First-principles data

At the r2SCAN+D3(BJ)-ATM level, intermetallic TiRhAg2Al8 [P422] shows a unit cell volume (Z = 1) of 202.0 Å³.
At the HSE12s level, intermetallic CaScMg4Cu4 [P-1] shows a unit cell volume (Z = 1) of 205.7 Å³.
At the r2SCAN level, intermetallic AgZn3 [Pnma] shows a unit cell volume of 237.9 Å³ and a number of formula units Z of 4.
According to r2SCAN-L, β-RuP4 [P-1] has a unit cell volume (15 atoms) of 236.7 Å³.